First-principles data

cubic PtCs<sub>2</sub>H<sub>6</sub> [Fm-3m] was studied in DFT (LDA), where its cell volume equals 655.5 Å³ and its number of atoms in the cell equals 36.
Within DFT-PBE, monoclinic Al<sub>3</sub>B<sub>5</sub>N<sub>4</sub>P<sub>4</sub> [Cm] is found to have a cell volume (32 atoms) of 385.8 Å³.
Within DFT-PBEsol, MgSO4 [I41/amd] is found to have a cell volume (Z = 4) of 243.9 Å³.
Within DFT-HSE06, rhombohedral Ti<sub>2</sub>CdHgO<sub>6</sub> [R3] is found to have a cell volume (hexagonal axes) of 360.9 Å³, a number of formula units Z of 3 and a volume per atom of 12.03 Å³.